When Al2AuNi2 (P4/mbm) is calculated with DFT (r2SCAN), the mean interband ε2 from 800 to 2500 nm is 20.

We ran DFT (r2SCAN) on Al5Pt3Ce (Pnma) and found that its electrons per atom (filled shells, Al 3p) is 2.1 and its band centre from the Fermi level (filled shells, Al 3p) is -3.91 eV.

We ran r²SCAN+rVV10 on Fe2SeS (P4mm) and found that its vibrational free energy (50 K) is 37 meV/atom, its vibrational free energy (100 K) is 33 meV/atom, its vibrational free energy (200 K) is 17 meV/atom, its vibrational free energy (298 K) is -10 meV/atom, its vibrational free energy (600 K) is -134 meV/atom and its vibrational free energy (1000 K) is -358 meV/atom.

We ran DFT (r2SCAN) on Y2C (P6_3/mmc) and found that its interband ε2 (0.5 eV) is 17, its interband ε2 (0.75 eV) is 16, its interband ε2 (1 eV) is 10, its interband ε2 (1.25 eV) is 4.3, its interband ε2 (1.5 eV) is 5.5 and its interband ε2 (2 eV) is 9.4.

When Pb3CaCl4F4 (P4mm) is calculated with DFT (r2SCAN), the computed least direct gap with spin-orbit coupling is 3.88 eV.

When Ga8Zn (I4/mmm) is calculated with DFT (r2SCAN), the colour CIELAB (L*) is 97, the colour CIELAB (a*) is 0.00, the colour CIELAB (b*) is 0.00 and the colour CIELAB (C*) is 0.00.

We ran r²SCAN+rVV10 with HSE06 band edges on Y replacing Ba in rocksalt BaSe (growth conditions most conducive to defect formation) and found that its formation energy with Fermi level at valence band top (charge +1) is -2.29 eV and its formation energy with Fermi level at valence band top (charge 0) is 0.48 eV.

When p-type transport in orthorhombic black P is calculated with HSE06 with spin–orbit coupling, the Seebeck coefficient at 900 K (doping 1e+18 per cm³) is 31 μV/K, the Seebeck coefficient at 900 K (doping 1e+19 per cm³) is 251 μV/K and the Seebeck coefficient at 900 K (doping 1e+20 per cm³) is 127 μV/K.

We ran DFT (r2SCAN) on a (10-10) slab of AgLa3GeS7 (P6_3) (top layer a half-occupied layer of Ag, then S) and found that its outer atoms move out from slab middle (Ag) is -0.16 Å.

When Cd3PtO8B2 (C2/m) is calculated with r²SCAN shifted to the HSE06 gap, the refractive index at long wavelengths is 2.04, the electronic permittivity is 4.17, the refractive index at 589 nm is 2.10, the birefringence at long wavelengths is 0.092, the birefringence at 589 nm is 0.106 and the Abbe number is 22.

We ran DFT (r2SCAN) on AlCuLa (Pnma) and found that its bulk modulus is 58 GPa.

When NH4RbBr2 (I4_1/amd) is calculated with DFT (r2SCAN), the formation energy is -0.91 eV/atom.

We ran r²SCAN+rVV10 on the CrB-type NiB(010)/InSe(0001) (P6_3/mmc) interface (remark: this method failed a lab check: work of separation) and found that its work of separation is 0.39 J/m².

When Mg2AsN3 (Cmc2_1) (at T = 300 K) is calculated with DFT (r2SCAN), the frequency below which heat is carried (50%) is 98 cm-1 and the frequency below which heat is carried (90%) is 248 cm-1.

When Cs2OsO2Cl4 (I4/mmm) is calculated with MACE-MPA-0 (machine-learned potential), the lowest optical phonon at the zone centre (negative if imaginary) is -25.76 cm⁻¹.

When ReTm2B6 (Pbam) is calculated with DFT (r2SCAN), the interband ε2 (0.5 eV) is 21, the interband ε2 (0.75 eV) is 22, the interband ε2 (1 eV) is 20, the interband ε2 (1.25 eV) is 17, the interband ε2 (1.5 eV) is 12 and the interband ε2 (2 eV) is 12.

We ran r²SCAN+rVV10 on Tl2PbGeCl6 (C2/m) and found that its electron density of states mass is 0.53 m_e, its effective density of conduction states at 300 K is 9.6e+18 per cm³, its distance to the next conduction band is 0.04 eV, its hole mass is 0.28 m_e, its hole density of states mass is 0.27 m_e and its effective density of valence states at 300 K is 3.6e+18 per cm³.

When CaAu2SnGe (P4/nmm) is calculated with DFT (r2SCAN), the field gradient Vzz (Ca) is 0.70 ×10²¹ V/m², the field gradient's asymmetry (Ca) is 0.00, the quadrupole coupling size (Ca) is 0.694 MHz, the highest NQR line (Ca) is 0.149 MHz, the field gradient Vzz (Sn) is -8.43 ×10²¹ V/m² and the field gradient's asymmetry (Sn) is 0.00.

We ran DFT (r2SCAN) on Ta9Nb2 (C2/m) and found that its formation energy is 0.00 eV/atom.

When amorphous C0.48H0.27B0.25 (density 2.213 g/cm³) is calculated with r²SCAN+rVV10 (remark: a learned potential made the glass; the glass is under strong stress), the electronic dielectric constant is 9.38 and the static dielectric constant is 12.2.

When Cs6H2ClF3 (C2/m) is calculated with r²SCAN+rVV10 shifted to the HSE06 gap, the onset of direct absorption at 1 per μm is 4.67 eV, the computed onset above band gap is 0.22 eV, the onset of direct absorption at 10 per μm is 4.86 eV, the direct absorption at 589 nm is 0.00 per μm and the efficiency of an ideal solar cell 0.5 μm thick by direct absorption is 0.0 %.

When a (110) slab of Ga8SbAs7 (F-43m) is calculated with the study of adsorption in HSE06 (starting from r²SCAN's structures) (remark: on one of two sides that nearly tie), the adsorption energy of CO by HSE06 is -0.23 eV.

We ran r²SCAN+rVV10 on GeSb2Te4 (R3m) (biaxial ε_∥ = -2%, (0001) plane) and found that its lowest optical phonon at the zone centre (negative if imaginary) is 36.17 cm⁻¹.

When Bi2Te2S (P2_1/m) is calculated with r²SCAN+rVV10, the mean on site force constant (Bi) is 73 N/m, the mean on site force constant (Te) is 62 N/m and the mean on site force constant (S) is 80 N/m.

We ran HSE06 with spin–orbit coupling on p-type transport in GaInCu2S4 (I-4) and found that its highest power factor over relaxation time (300 K) is 19 ×10¹⁰ W/(m K² s), its highest power factor over relaxation time (600 K) is 48 ×10¹⁰ W/(m K² s) and its highest power factor over relaxation time (900 K) is 75 ×10¹⁰ W/(m K² s).

When Zr3Y4O12 (P-1) is calculated with DFT (r2SCAN), the bulk modulus is 169 GPa.

When ZnSr2Sb2 (Ibam) is calculated with r²SCAN+rVV10, the elastic constant (C11) is 75.0 GPa, the elastic constant (C12) is 26.4 GPa, the elastic constant (C13) is 24.1 GPa, the elastic constant (C22) is 83.9 GPa, the elastic constant (C23) is 18.5 GPa and the elastic constant (C33) is 76.8 GPa.

When a dilute Mg solute in kagome Fe3Sn2 (R-3m) is calculated with DFT (r2SCAN) (remark: it replaces Sn), the heat of solution at saturation is 0.53 eV, the change of volume is -3.2 Å³ per solute atom and the solute moment is -0.1 μB.

When a Ca interstitial in CuCaSb (P6_3/mmc) (growth conditions most conducive to defect formation) is calculated with r²SCAN with HSE06 band edges, the formation energy with Fermi level in mid gap is 4.40 eV.

We ran hybrid DFT (HSE06) on Na9SrC5N13 (P4/mmm) and found that its computed band gap is 4.12 eV.

When MnAlO(PO4) (P21/c) (at 600 K) is calculated with r²SCAN+U, the lattice thermal conductivity within one 100 nm grain (a) is 1.9 W/(m K), the lattice thermal conductivity within one 100 nm grain (b) is 2.2 W/(m K) and the lattice thermal conductivity within one 100 nm grain (c) is 2.5 W/(m K).

We ran DFT (r2SCAN) on Ni8P (I4/mmm) and found that its bulk modulus is 219 GPa.